Calculated properties

LaCo3Zn2 (space group P6/mmm) by r2SCAN -> total spin moment 4.17 μB per formula unit
FeAu (space group P4/mmm) by WC -> total spin moment per formula unit 2.94 μB
Zr2Mn3Co3Ir2 (space group I-4) by r2SCAN -> total magnetization 14.6 μB per formula unit
Ca3As2F4 (space group Pmm2) by r2SCAN -> net moment per formula unit 0.00 μB
Ti4C3 (space group Pm-3m) by r2SCAN -> magnetic moment 0.00 μB/formula unit
ZrFe4B (space group P6/mmm) by r2SCAN -> net magnetic moment 7.99 μB/formula unit
MnCd12As23 (space group P1) by r2SCAN+rVV10 -> magnetic moment 0.00 μB/formula unit
rhombohedral BaCeO3 by r2SCAN -> magnetic moment per formula unit 0.00 μB
CaFe2Si2 (space group I4/mmm) by PBEsol (remark: other calculations of this phase find no net moment) -> total magnetic moment per formula unit 1.37 μB
Bi2ScFeO6 (space group R3) by PBE (remark: another spin order may be lower) -> total magnetic moment per formula unit 5.0 μB
Sr2CaRh (space group Pnma) by r2SCAN -> M_tot per f.u. 0.00 μ_B
ScAl7Te16O44 (space group P1) by r2SCANh -> net moment per formula unit 0.00 μB
Mn2Rh2S5 (space group Cmcm) by r2SCAN+rVV10 -> total spin moment 0.00 μB per formula unit
Ta3WC4 (space group Pm-3m) by r2SCAN -> magnetic moment 0.00 μB per formula unit
Cs2BeMn2Se4 (space group P42/mcm) by r2SCAN+rVV10 -> magnetic moment 0.00 μB/formula unit
Co4SiGe (space group Pmn21) by AM05 -> net magnetic moment 1.28 μB per formula unit
Rb2VCrF8 (space group P2/c) by r2SCAN (remark: another spin order may be lower) -> net moment 5.00 μB/formula unit
MgZnSeS (space group P3m1) by r2SCAN -> magnetic moment 0.00 μB per formula unit
LaRh (space group Cmcm) by r2SCAN -> net magnetic moment 0.00 μB/formula unit
Ba2LuFeO6 (space group Fm-3m) by LC-ωPBE (remark: not the ground state) -> magnetic moment 3.0 μB/formula unit
Li4Fe7O12 (space group C2/m) by r2SCAN+U -> net magnetic moment 0.00 μB per formula unit
MoCo2 (space group Immm) by AM05 (remark: another spin order may be lower) -> net magnetic moment 0.90 μB per formula unit
BPH (space group Cm) by HSEsol -> total magnetic moment per formula unit 0.00 μB
MoCo7 (space group P-6m2) by WC (remark: another spin order may be lower) -> total magnetic moment 6.74 μB/formula unit